DFT results

r2SCAN predicts that the (001) face of ZrFe2Si2 (I4/mmm) has a non-dissociative CH4 adsorption energy with the r2SCAN functional of -0.20 eV.